Calculated properties

r2SCAN+U, with HSE06's ε∞ gives tetragonal CrZrSbO6 in P42nm a maximum longitudinal piezoelectric voltage coefficient of 13.6 mV m/N, a maximum electromechanical coupling coefficient k_t² of 0.4 %, a max. thickness-shear k² of 1.3 % and a largest ratio of the squared effective piezoelectric coefficient e31,f to the absolute permittivity of 2.4 GPa.